formula	space group	theory	remark	net moment per formula unit [μB]
LiGaSe₂ (lithium gallium selenide)	P3m1	r2SCAN+rVV10	-	0.00
YbCoC₂ (ytterbium cobalt carbide)	Amm2	DFT (r2SCAN)	-	0.9
Fe-Pt-Pd compound FePtPd₆	P4/mmm	LAK	-	5.64
Rh₂Sb (rhodium antimonide)	Pnma	DFT (r2SCAN)	-	0.00
Zr₆MnAs₂ (zirconium manganese arsenide)	P6̄2m	DFT (r2SCAN)	-	0.00
K-Mn-Bi compound KMnBi	P4/nmm	DFT (PBE)	-	0.00
MgZn₃(SeH)Se₃Cl	P2₁/m	HSE06+D3	-	0.00
Y₂ZrMoO₈ (yttrium zirconium molybdenum oxide)	P4/nbm	hybrid DFT (HSE06)	-	0.00
Sr2Ru3O8	C2/m	r2SCAN+U	-	0.00
beta-FeB	-	hybrid DFT (HSE06)	-	2.90
Mn₆Ni₁₆P₇ (manganese nickel phosphide)	Fm3̄m	DFT (PBE)	other calculations of this phase find no net moment	24.16
Sr₂LaFe₂RuO₉	P3̄m1	r2SCAN+SOC	another spin order may be lower	11.24
TbVO4	I41/amd	MS2	other calculations of this phase find no net moment	6.0
Gd₂CoOsB₄ (gadolinium cobalt osmium boride)	P2₁/m	DFT (r2SCAN)	-	13.09
CdGaAsS	Pca2₁	HSE06+D3	-	0.00
Hf-V-Zn compound Hf₆VZn₅	Cmmm	DFT (r2SCAN)	other calculations of this phase find no net moment	1.82